DFT results

Ag3FeCl6 in P21/c
functional: r2SCAN+U+rVV10
total magnetic moment: 0.00 μB per formula unit

CsTbS2 in I4/mcm
functional: r2SCAN
remark: 4f moments left out
total magnetic moment: 0.00 μB per formula unit

Al2Si2O7 in C2/m
functional: r2SCAN
total magnetic moment: 0.00 μB per formula unit

MnGa2SiO6 in P-6m2
functional: TPSS
remark: another spin order may be lower
total magnetic moment: 4.55 μB per formula unit

Al2SnO5 in P2/m
functional: r2SCAN
total magnetic moment: 0.00 μB per formula unit

Sc4Fe4Ge7 in I4/mmm
functional: r2SCAN
total magnetic moment: 0.00 μB per formula unit

Sc8Ti9RhB36 in R-3m
functional: PBEsol
total magnetic moment: 0.00 μB per formula unit

MnP in Pnma
functional: r2SCAN
remark: other calculations of this phase find no net moment
total magnetic moment: 1.51 μB per formula unit

Sc3Te4 in I4/mmm
functional: r2SCAN
total magnetic moment: 0.00 μB per formula unit

Na2Sr4(O2)5 in P21/c
functional: r2SCAN
total magnetic moment: 0.00 μB per formula unit

CrRu6Ga5 in Cmmm
functional: r2SCAN
total magnetic moment: 1.09 μB per formula unit

VAl3N in Pm-3m
functional: revPBE
remark: another spin order may be lower
total magnetic moment: 0.99 μB per formula unit

NaAsP2O7 in P1
functional: r2SCAN
total magnetic moment: 0.00 μB per formula unit

TlSO3F in R-3m
functional: rev-vdW-DF2
total magnetic moment: 0.00 μB per formula unit

LiYTe2 in P-3m1
functional: r2SCAN+rVV10
total magnetic moment: 0.00 μB per formula unit

ThSi2 in I41/amd
functional: r2SCAN+rVV10
total magnetic moment: 0.00 μB per formula unit

BaNiO3 in R-3m
functional: r2SCAN
total magnetic moment: 0.00 μB per formula unit

YZnAsO in P4/nmm
functional: r2SCAN+rVV10
total magnetic moment: 0.00 μB per formula unit

SrBNCl2 in P-3m1
functional: r2SCAN+rVV10
total magnetic moment: 0.00 μB per formula unit

Co2P2O7 in P21/c
functional: MS-PBEl
remark: not the ground state
total magnetic moment: 6.00 μB per formula unit

RhNiCu in P3m1
functional: optB88-vdW
total magnetic moment: 1.15 μB per formula unit

RhCo2 in P-3m1
functional: PBEsol
total magnetic moment: 3.96 μB per formula unit

WV3O8 in Pmmm
functional: PW91
remark: another spin order may be lower
total magnetic moment: 4.21 μB per formula unit

SrNb(BO3)2 in P-1
functional: r2SCAN
total magnetic moment: 1.0 μB per formula unit

Zr3Os3BeSi2 in P-62m
functional: r2SCAN
total magnetic moment: 0.00 μB per formula unit

SrIn2As2 in P63/mmc
functional: r2SCAN+rVV10
total magnetic moment: 0.00 μB per formula unit

Pt2MnAl in P4/mmm
functional: r2SCAN
total magnetic moment: 0.00 μB per formula unit

Ba3BiN in P63/mmc
functional: r2SCAN
total magnetic moment: 0.00 μB per formula unit

Cu7Al7Cr6Se20 in C2
functional: r2SCAN+rVV10
total magnetic moment: 24.0 μB per formula unit

Hg3PtAu2Ir2Te6 in Cmcm
functional: r2SCAN
total magnetic moment: 0.00 μB per formula unit

TaTi2N3 in P-6m2
functional: PBE
remark: another spin order may be lower
total magnetic moment: 1.20 μB per formula unit

V6GaGe in Pm-3
functional: r2SCAN
remark: the magnetic order is undecided
total magnetic moment: 0.00 μB per formula unit